With DFT-r2SCAN, we obtain for trigonal CrAgRbO4 in P31c a ΔE_hull of 24 meV per atom, a cohesive energy Ec of 4.28 eV per atom and a crystal density of 4.01 g/cm3.

With isotropic Eliashberg theory in r2SCAN, we obtain for orthorhombic Ti3C2N in Immm a superconducting critical temperature Tc (isotropic Migdal–Eliashberg, r2SCAN) of 0.5 K.

Calculations on orthorhombic FeGeO3F in Amm2 with r2SCAN+U yield a maximum local moment m_max of 3.90 Bohr magnetons, a saturation magnetic polarisation Js of 0.00 T and a min(E_non-FM) − EFM of -56 meV per magnetic atom.

With DFT-HSE06, we obtain for Na_Sn-In_Sn in α-SnO in P4/nmm a (0/2-) defect level above the top of the valence band of 0.10 eV and a (0/2-) defect level below the bottom of the conduction band of 0.51 eV.

When unstrained CO2 (cubic) is measured, the refractive index is 1.4 (at 589 nm, solid CO2). Calculations on monoclinic CO2 in C2 ((001) biaxial strain, ε = -2%) with HSE06+BSE yield a binding energy E_bind of the lowest momentum-direct exciton of 1.730 eV, a spectral position of the lowest-energy bright exciton of 8.470 eV and a n at 589 nm including e–h interaction of 1.700.

Calculations on Ca2GaRhO5 in Cmc21 with DFT-r2SCAN yield a number of electrons in occupied 4s states per Ga atom of 0.5, an occupied Ga 4s band centre relative to the VBM of -6.91 eV, a number of electrons in occupied 4p states per Ga atom of 0.7, an occupied Ga 4p band centre relative to the VBM of -5.03 eV, a number of electrons in occupied 4d states per Rh atom of 7.4 and an occupied Rh 4d band centre relative to the VBM of -2.26 eV.

Calculations on C10H14MnO9 in P-1 with r2SCAN+rVV10 yield a Néel transition temperature of 2.8 K, a magnetic transition temperature from mean-field theory (MFT) of 19 K, a paramagnetic Curie–Weiss temperature of -11 K, an energy width of the spin-wave spectrum of 2.0 meV and a maximum spin-wave velocity of 1.4 km/s.

With DFT-r2SCAN, we obtain for tetragonal Al3AuY in I4mm an a-axis plasma energy of 4.6 eV and a plasma frequency ωp along c of 3.6 eV.

Calculations on Zr5Cu2Zn in I4/mmm with DFT-r2SCAN yield an average DOS within approximately ±0.2 eV of the Fermi level of 0.910 states/eV per atom.

Calculations on Au substituting for Co in MnCoPdNi in P42/mmc (1 in 8) with BEEF-vdW yield an average DOS within approximately ±0.4 eV of the Fermi level of 1.050 states/eV per atom, a DOS spin polarization near EF of -42.12 %, a total spin magnetic moment of the cell of 48.24 Bohr magnetons and a maximum site-projected spin moment of 3.601 Bohr magnetons.

Calculations on tetragonal SnGaRbTe4 in P4/nbm (temperature: 300) with r2SCAN+rVV10 yield a r2SCAN-BTE phonon thermal conductivity at 300 K, maximised over all directions of 1.94 W/(m K), an average LTC at 300 K excluding isotope scattering, from r2SCAN Boltzmann transport calculations of 0.99 W/(m K), a four-phonon scattering fraction for heat-carrying modes at 300 K from the Boltzmann transport equation with r2SCAN of 17.1 %, a phonon MFP at 50% of cumulative κL at 300 K from the Boltzmann transport equation with r2SCAN of 11.1 nm, an aa component of the lattice thermal conductivity tensor at 300 K (BTE with r2SCAN force constants) of 0.50 W/(m K) and a r2SCAN lattice thermal conductivity κL in the b direction at 300 K from the phonon Boltzmann equation of 0.50 W/(m K).

With DFT-PBEsol, we obtain for orthorhombic Cu2GeS2Te in Imm2 (P = 12 GPa) a volume of 18.1 Å³/atom.

With r2SCAN+U, we obtain for Co2O(PO4) in C2/c an average spin splitting within 1 eV below the valence band maximum of 0.046 eV and a splitting between spin-up and spin-down bands averaged over the bottom 1 eV of empty states of 0.050 eV.

Calculations on zinc blende MgSe (300 K) with r2SCAN+rVV10 yield a cubic anharmonicity of the forces at classical thermal amplitudes as a percentage of the harmonic term of 22, a percentage of the inverse lifetime of heat-carrying phonons due to four-phonon collisions of 17 and a percent of lattice heat conduction due to interband phonon tunneling of 1.

Calculations on InGaN2(010) [Pmc2_1] [wurtzite (10-10)] with a BP(111)B [F-43m] overlayer with r2SCAN+rVV10 with HSE06 band edges yield a barrier height for holes going from the film to the substrate of 0.70 eV and a barrier height for electrons going from the substrate to the film of 1.05 eV.

Calculations on monoclinic ScSbO4 in P2/c with Boltzmann equation in r2SCAN yield a coherence fraction κC/(κP + κC) at 300 K from r2SCAN BTE calculations of 2.07 %, a lattice thermal conductivity anisotropy ratio κ_max/κ_min at 300 K (BTE, r2SCAN) of 1.24, a smallest eigenvalue of the κL tensor at 300 K (r2SCAN-BTE) of 14.57 W/(m K), a ⟨Γ/ω⟩ (phonon BTE, r2SCAN, 300 K) of 1.01 % and a lattice thermal conductivity (κxx + κyy + κzz)/3 at 300 K (r2SCAN, BTE) of 15.88 W/(m K).